- Al₄ZnMgO₈ (R3m): r2SCAN volume of the conventional unit cell (hexagonal axes, 42 atoms) 393.5 Å³
- Na3AsS4 (I-43m): LDA volume of the unit cell (Z = 2) 324.9 Å³, volume per atom 20.30 Å³
- MgKP (P4/nmm): r²SCANh unit cell volume (Z = 2) 149.2 Å³
- Ga₃SiCN₃ (Pm): HSE06+D3 unit cell volume 86.24 Å³, number of formula units Z 1
- SrRa₂TeO₆ (Fm-3m): r2SCAN conventional cell volume (40 atoms) 657.2 Å³, volume per atom 16.43 Å³
- alpha2-AlTi₃: HSE06 unit cell volume (Z = 2) 131.4 Å³
- TaSbS5 (I4mm): r2SCAN cell volume V (Z = 2) 480.2 Å³, volume per atom 34.30 Å³
- Rh₆Mn₅Ge (Immm): r2SCAN unit cell volume 334.3 Å³, number of atoms in the cell 24, volume per atom 13.93 Å³
- Zr₂HfSr₃O₉ (P4/mmm): CHGNet 0.3.0 (machine-learned potential) unit cell volume (15 atoms) 219.1 Å³
- KAgO2 (Pmmm): r2SCAN conventional cell volume (4 atoms) 62.64 Å³, volume per atom 15.66 Å³
- Rb₂P₃N₃ (Fmmm): PBEsol unit cell volume (Z = 4) 761.0 Å³
- Al₃BaLiN₄ (I4₁/a): r²SCAN+rVV10 volume of the unit cell (Z = 16) 1724 Å³, volume per atom 11.97 Å³